Calculated properties

| compound | symmetry | theory | conventional cell volume [Å³] | number of atoms in the cell |
|---|---|---|---|---|
| NiNa₄O₄ | Cmcm | r2SCAN | 491.0 | 36 |